Q: What does MACE-MPA-0 (machine-learned potential) give for Ba<sub>2</sub>ZrNbO<sub>6</sub> (No. 123)?
A: The lowest optical phonon at the zone centre (negative if imaginary) is 72.59 cm⁻¹.

Task: estimate the r²SCAN result for Rb<sub>3</sub>RhO<sub>3</sub> (No. 63).
Answer: density 4.28 g/cm³ and cohesive energy 3.39 eV/atom

Task: estimate the r²SCAN result for Li4RuOsO7 (P1).
Answer: largest atomic moment 1.25 μB and magnetisation 0.00 T

Task: estimate the r²SCAN result for SrCaTl4In2 (I4/mmm).
Answer: volume 28.4 Å³ per atom